CsGa3F9 (No. 191) / r2SCAN / root-mean-square Fermi velocity 6.97 10⁵ m/s / plasma frequency along a 1.76 eV / plasma frequency along b 1.76 eV / plasma frequency along c 3.19 eV
NiGe (No. 63) / r2SCAN / root-mean-square Fermi velocity 6.43 10⁵ m/s / plasma frequency along a 6.39 eV / plasma frequency along b 4.87 eV / plasma frequency along c 6.63 eV